First-principles data

Calculations on YCu2AlGa (space group I4mm) (at 15 GPa) with vdW-DF2 yield a density of states within about 0.2 eV of the Fermi level of 0.507 states/eV per atom. With DFT (LDA), we obtain for Sr2Hg4AlInSi2 (space group C2, monoclinic) a density of states within about 0.2 eV of the Fermi level of 0.261 states/eV per atom. Calculations on an atomically thin sheet of Ni2SnTe2 (2L, θ = 180°, Te atop Sn) with rev-vdW-DF2 yield a density of states within about 0.2 eV of the Fermi level of 0.633 states/eV per atom. With HLE17, we obtain for Ba2Mn2FeCoP4 (space group C222, orthorhombic) (pressure: 3 GPa) a density of states within about 0.2 eV of the Fermi level of 0.678 states/eV per atom. Calculations on TiCuB (space group R3m, rhombohedral) with r2SCAN-L yield a density of states within about 0.2 eV of the Fermi level of 0.571 states/eV per atom and an energy relative to the P-3m1 structure of 6.46 meV/atom. With DFT-r2SCAN, we obtain for ZrMo2SiC4 (space group P3m1, trigonal) (+1% isotropic strain within the (10-10) plane) a density of states within about 0.2 eV of the Fermi level of 0.320 states/eV per atom, an energy relative to the unstrained cell of 2.274 meV/atom and a mean in-plane stress, positive in tension of 2.849 GPa. Calculations on TaTiCo3Cu (space group R3m, rhombohedral) (+0.8% axial strain in the [0001] direction) with HISS+SOC yield a density of states within about 0.2 eV of the Fermi level of 0.555 states/eV per atom, an energy relative to the unstrained cell of 0.739 meV/atom and a uniaxial stress, positive in tension of 2.373 GPa. With vdW-DF3-opt1, we obtain for RuIrCuAl (space group P4mm, tetragonal) a density of states within about 0.2 eV of the Fermi level of 0.862 states/eV per atom and a mean Fermi velocity of 2.764 10⁵ m/s. Calculations on a (100) film of LaTaGe (about 8 Å thick (on the ordered crystal's own axes), with Ce for the outermost La) with DFT-PBEsol (remark: doubtful) yield a density of states within about 0.2 eV of the Fermi level of 1.984 states/eV per atom. Calculations on the (100) surface of YNi2Al2 (space group I4/mmm, tetragonal) (film 7.9 angstroms in thickness) with HSE12s+SOC (remark: doubtful) yield a density of states within about 0.2 eV of the Fermi level of 0.505 states/eV per atom. With DFT-r2SCAN, we obtain for CoPdAg2In (space group P3m1) (+0.8% biaxial strain in the (0001) plane) a density of states within about 0.2 eV of the Fermi level of 0.496 states/eV per atom, a spin polarisation near the Fermi level of -25.81 %, a largest spin moment on one atom of 2.097 μB, an energy relative to the unstrained cell of 1.154 meV/atom and a mean in-plane stress, positive in tension of 1.256 GPa. With r2SCAN+SOC, we obtain for the (0001) surface of Pt2AuTe3 (space group P-3m1, trigonal) (film 15.3 angstroms in thickness) a density of states within about 0.2 eV of the Fermi level of 0.322 states/eV per atom. Calculations on NbW2Ge2Si4 (space group Fmm2, orthorhombic) with vdW-DF3-opt1 yield a density of states within about 0.2 eV of the Fermi level of 0.290 states/eV per atom. Calculations on MnCdSe2 (space group R-3m, rhombohedral) (keeping the MnHgSe2 lattice) with DFT-r2SCAN yield a density of states within about 0.2 eV of the Fermi level of 0.303 states/eV per atom, a mean Fermi velocity of 4.336 10⁵ m/s, a spin polarisation near the Fermi level of 47.73 % and a largest spin moment on one atom of 3.507 μB. With r2SCAN+rVV10, we obtain for LaIr2GeSi (space group I4mm) a density of states within about 0.2 eV of the Fermi level of 0.336 states/eV per atom. Calculations on Zr3GeAs (space group Cmcm) with vdW-DF2 yield a density of states within about 0.2 eV of the Fermi level of 0.686 states/eV per atom.